Crystal & Space group & Functional & Result \\
\hline
MgMnN2 & R-3m, rhombohedral & DFT-r2SCAN & rms displacement at 298 K (Mg, c) 0.063 Å; rms displacement at 298 K (Mg, perpendicular to c) 0.062 Å; rms displacement at 298 K (Mn, c) 0.050 Å; rms displacement at 298 K (Mn, perpendicular to c) 0.052 Å; rms displacement at 298 K (N, c) 0.058 Å; rms displacement at 298 K (N, perpendicular to c) 0.058 Å \\
K2Na(NH2)3 & P4_2/m, tetragonal & DFT-r2SCAN & rms displacement at 298 K (H, c) 0.250 Å; rms displacement at 298 K (H, perpendicular to c) 0.249 Å \\
Ca3RhO6 & R-3, rhombohedral & DFT-r2SCAN & rms displacement at 298 K (Ca, c) 0.087 Å; rms displacement at 298 K (Ca, perpendicular to c) 0.078 Å; rms displacement at 298 K (Rh, c) 0.066 Å; rms displacement at 298 K (Rh, perpendicular to c) 0.061 Å; rms displacement at 298 K (O, c) 0.090 Å; rms displacement at 298 K (O, perpendicular to c) 0.084 Å \\
Sr2BiRuO6 & P2_1/c, monoclinic & DFT-r2SCAN & rms displacement at 298 K (Ru, a) 0.060 Å; rms displacement at 298 K (Ru, b) 0.058 Å; rms displacement at 298 K (Ru, c) 0.061 Å; rms displacement at 298 K (O, a) 0.103 Å; rms displacement at 298 K (O, b) 0.104 Å; rms displacement at 298 K (O, c) 0.107 Å \\
CaScIrO6 & P-31c, trigonal & DFT-r2SCAN & rms displacement at 298 K (O, c) 0.102 Å; rms displacement at 298 K (O, perpendicular to c) 0.091 Å \\
NaMn(SCN)3·3H2O & P-3, trigonal & r²SCAN+rVV10 & rms displacement at 298 K (O, c) 0.208 Å; rms displacement at 298 K (O, perpendicular to c) 0.173 Å; rms displacement at 298 K (N, c) 0.185 Å; rms displacement at 298 K (N, perpendicular to c) 0.169 Å; rms displacement at 298 K (H, c) 0.297 Å; rms displacement at 298 K (H, perpendicular to c) 0.220 Å \\
Ba(OH)2·H2O & Pmc2_1, orthorhombic & r²SCAN+rVV10 & rms displacement at 298 K (Ba, a) 0.092 Å; rms displacement at 298 K (Ba, b) 0.113 Å; rms displacement at 298 K (Ba, c) 0.113 Å; rms displacement at 298 K (O, a) 0.124 Å; rms displacement at 298 K (O, b) 0.134 Å; rms displacement at 298 K (O, c) 0.152 Å \\
HgBeS2 & Pna2_1, orthorhombic & DFT-r2SCAN & rms displacement at 298 K (S, a) 0.095 Å; rms displacement at 298 K (S, b) 0.092 Å; rms displacement at 298 K (S, c) 0.091 Å \\